Computed values

MgNi₂Sb [#225]
functional: r²SCAN+SOC
unit cell volume (16 atoms): 228.1 Å³

GaAlN₂ [#156]
functional: r²SCAN
unit cell volume: 130.9 Å³
number of formula units Z: 3

lanthanum tetrahydride [#139]
functional: r²SCAN+rVV10
unit cell volume: 92.00 Å³
number of formula units Z: 2

Y₂CrRu₂ [#71]
functional: GGA-PBEsol
unit cell volume (Z = 2): 188.1 Å³

BaAgIn₂ [#160]
functional: PET-OMAD-S (machine-learned potential)
unit cell volume (hexagonal axes): 357.9 Å³
number of formula units Z: 3
volume per atom: 29.82 Å³

RaSn₂P₂ [#105]
functional: r²SCAN
unit cell volume: 624.8 Å³
number of atoms in the cell: 20
volume per atom: 31.24 Å³

hexagonal diamond Si [P63/mmc]
functional: PET-OMat-S (machine-learned potential)
unit cell volume (4 atoms): 81.67 Å³

LaPtNiSn [#160]
functional: r²SCAN+rVV10
unit cell volume (hexagonal axes): 254.7 Å³
number of formula units Z: 3

BaIn₂Sb [#99]
functional: r²SCAN
unit cell volume: 136.0 Å³
number of formula units Z: 1
volume per atom: 34.00 Å³

Sc4Pt3Ge [Pmm2]
functional: GGA-PBEsol
unit cell volume (Z = 1): 146.4 Å³

MnRe2O8 [C2/m]
functional: r²SCAN+U+rVV10
unit cell volume: 319.2 Å³
number of atoms in the cell: 22
volume per atom: 14.51 Å³

AuCu3-type YTl₃ [#221]
functional: LDA
unit cell volume: 98.28 Å³
number of formula units Z: 1
volume per atom: 24.57 Å³

Ti₃Se₂ [#139]
functional: rVV10
unit cell volume (10 atoms): 192.0 Å³

NbSi [Pnma]
functional: r²SCAN
unit cell volume: 122.9 Å³
number of formula units Z: 4
volume per atom: 15.36 Å³

CsYTe2 [P-3m1]
functional: SCAN+rVV10
unit cell volume (Z = 1): 158.0 Å³

Sb10Se3 [R-3m]
functional: r²SCAN+rVV10
unit cell volume (hexagonal axes, 39 atoms): 1149 Å³
volume per atom: 29.45 Å³

Lu₂CuGa₈ [#123]
functional: r²SCAN
unit cell volume (11 atoms): 193.2 Å³
volume per atom: 17.56 Å³

TaIrRhCo [#2]
functional: HSE
unit cell volume: 54.42 Å³
number of atoms in the cell: 4

CdHg₄Se₅ [#119]
functional: GGA-PBE
unit cell volume (20 atoms): 611.6 Å³

CsHfI₃ [#194]
functional: LDA
unit cell volume (10 atoms): 354.9 Å³
volume per atom: 35.49 Å³

B1 vanadium(IV) carbide
functional: GGA-PBE
unit cell volume: 71.88 Å³
number of formula units Z: 4

FeRh₂In [#123]
functional: SevenNet-l3i5 (machine-learned potential)
remark: doubtful: it relaxed to a cell whose proportions differ from the given one's by over 8%
unit cell volume: 61.99 Å³
number of formula units Z: 1

rock-salt zinc monosulfide [#225]
functional: LDA
unit cell volume (8 atoms): 122.3 Å³
volume per atom: 15.28 Å³

RbAg₃Te₂ [#164]
functional: GGA-PBEsol
unit cell volume (Z = 1): 206.0 Å³